When the amorphous ZrO₂/crystalline RuTi interface, with 4.5 interfacial O atoms per nm² is calculated with r2SCAN with HSE06 band edges (remark: a learned potential made the glass; doubtful), the barrier height ΦBp is 3.933 eV. We ran DFT (r2SCAN) on PrH₃ (space group Pnma, orthorhombic) and found that its calculated density is 5.68 g/cc. Measurements on PrH3 (fcc, Fm-3m) find a density of 5.56 g/cm³.